First-principles data

We ran HSE06 on LaYMo2O8 [I-4] and found that its calculated energy gap is 1.66 eV.
When BaHf2N3 [Immm] is calculated with r²SCAN, the unscreened intraband plasma energy is 3.17 eV, the smallest principal Drude plasma energy ħω_p is 2.69 eV, the lowest plasmon frequency is 13.22 eV, the solar absorptivity of the opaque material is 69 %, the visible light transmission (VLT) through a 10 nm film is 70 % and the width of the hyperbolic frequency range is 0.00 eV.
When Ca2Ge7O16 [P-4b2] is calculated with r²SCAN, the calculated energy gap is 3.85 eV. Experimentally, it has an optical gap of 5.5 eV (powder, diffuse reflectance).
We ran PET-OMat-S (machine-learned potential) on Mg2GeSiSb4 [I-4] and found that its elastic constant C44 is 25.06 GPa, its Hill-averaged Poisson ratio is 0.295, its longitudinal wave velocity of the polycrystalline aggregate is 3.946 km s⁻¹, its polycrystalline transverse sound velocity is 2.128 km s⁻¹ and its Debye temperature from elastic constants is 223.3 K.
We ran r²SCAN on SrPt2SbAs [P4/nmm] and found that its ε′(633 nm) is -5.5 and its optical dielectric constant (imaginary part, 633 nm) is 11.
When Y2Co3Ga [P6_3/mmc] is calculated with r²SCAN, the rigidity modulus is 45.2 GPa, the E-modulus is 118 GPa, the Poisson ratio is 0.31, the ρ is 7.08 g/cc, the bulk modulus is 100 GPa and the Ranganathan–Ostoja-Starzewski anisotropy index is 0.55.
When La5Si2P2 [Cmce] is calculated with r2SCAN+rVV10, the P 3p-band center vs. EF (occupied states) is -2.69 eV.
When Pb(001) deposited on HfO2(100) (polar orthorhombic hafnia structure) is calculated with r2SCAN+rVV10, the interface spacing is 2.84 Å.
We ran r²SCAN on CeZnGe [P6_3/mmc] and found that its EFG tensor eigenvalue Vzz for Zn is 2.46 ×10²¹ V/m², its EFG asymmetry (Zn) is 0.00, its Zn NQCC (absolute value) is 7.25 MHz, its highest-frequency Zn NQR line is 2.18 MHz, its EFG tensor eigenvalue Vzz for Ge is -4.40 ×10²¹ V/m² and its EFG asymmetry (Ge) is 0.00.
We ran HSE06 on HP-Bi2O3 [P31c] and found that its minimum optical phonon frequency ω_min at the Γ point (imaginary modes negative) is -39.49 cm⁻¹.
We ran r2SCAN+rVV10 on KNiPaTe3 [P21/m] and found that its Drude plasma frequency is 0.81 eV, its rms Fermi velocity ⟨v_F²⟩^(1/2) is 1.60 ×10⁵ m/s, its ρ0λ product is 165 ×10⁻¹⁶ Ω m², its smallest principal plasma frequency is 0.31 eV, its maximum plasma frequency is 1.29 eV and its ρλ product along the best axis is 80.9 ×10⁻¹⁶ Ω m².
We ran r²SCAN on monoclinic AlNbO4 [C2/m] and found that its high-frequency dielectric constant is 3.90, its ionic dielectric constant ε_ion is 8.52, its refractive index is 1.97, its birefringence Δn is 0.120, its sub-bandgap reflectance is 0.107 and its electronic contribution to the polarizability is 8.28 Å³ per formula unit.
We ran r2SCAN + SOC on CuScTiS4 [Imma] (remark: The undoped crystal's own electrons and holes change the coefficient by 10 μV/K or more up to 10²⁰ per cm³ at 300 K, up to 10²⁰ at 600 K and up to 10²⁰ at 900 K, and the second set's often at heavier doping and lower temperature too. Those values hang on the overlap, and on giving electrons and holes the same relaxation time. r2SCAN can close a real gap. HSE06 gives these bands a gap of 0.34 eV) and found that its undoped conductivity σ along lattice vector c divided by scattering time τ at 300 K is 2.6 ×10¹⁸ per Ω m s, its undoped conductivity σ along lattice vector c divided by scattering time τ at 600 K is 4.7 ×10¹⁸ per Ω m s and its undoped conductivity σ along lattice vector c divided by scattering time τ at 900 K is 7.9 ×10¹⁸ per Ω m s.
We ran LDA on CaInAsSe [R3m] (remark: doubtful: the gap is so narrow that the bands may be inverted) and found that its mh* (harmonic average over directions) is 0.175 m₀.
We ran r²SCAN on ordered Sc0.75Ga0.25N [C2/m] and found that its cell volume per atom is 10.9 Å³/atom.
We ran r²SCAN on Zr2Ru5ZnSi2 [P4/mbm] and found that its Drude plasma frequency is 2.71 eV, its rms Fermi velocity ⟨v_F²⟩^(1/2) is 2.90 ×10⁵ m/s, its ρ0λ product is 21.9 ×10⁻¹⁶ Ω m², its smallest principal plasma frequency is 2.08 eV, its maximum plasma frequency is 3.65 eV and its ρλ product along the best axis is 13.1 ×10⁻¹⁶ Ω m².